First-principles data

Li2Ag2TiS4 [I-42m] / DFT-r2SCAN / lithium phonon band centre 269 cm⁻¹ / silver phonon band centre 79 cm⁻¹ / titanium phonon band centre 289 cm⁻¹ / sulfur phonon band centre 237 cm⁻¹
MgBeSe2 [Cm] / DFT-r2SCAN / magnesium phonon band centre 261 cm⁻¹ / beryllium phonon band centre 427 cm⁻¹ / selenium phonon band centre 150 cm⁻¹